Computed values

Task: estimate the r2SCAN result for La5Pb3Se in P63/mcm.
Answer: elastic constant (C11) 111 GPa, elastic constant (C12) 35.7 GPa, elastic constant (C13) 32.9 GPa, elastic constant (C33) 69.1 GPa and elastic constant (C44) 28.4 GPa

Q: What does r2SCAN+rVV10 give for Ba6InN in C2/m?
A: The states at the Fermi level per eV per atom of its element (Ba 5d) is 0.52, the states at the Fermi level per eV per atom of its element (In 5s) is 0.008, the states at the Fermi level per eV per atom of its element (In 5p) is 0.69 and the states at the Fermi level per eV per atom of its element (N 2p) is 0.059.

Q: What does r2SCAN give for NbCoSi in Pnma?
A: The plasma energy is 1.6 eV, the root mean square Fermi speed is 0.23 ×10⁶ m/s, the states of both spins at Fermi level is 0.25 per eV per atom, the electron phonon coupling lambda is 0.11, the transport electron phonon coupling is 0.12 and the phonon energy below which half of the transport coupling lies is 27 meV.

Task: estimate the r2SCAN result for PdAgAl2 in P4/mmm.
Answer: nearest neighbours (Ag–Al) 2.69 Å and nearest neighbours (Pd–Al) 2.69 Å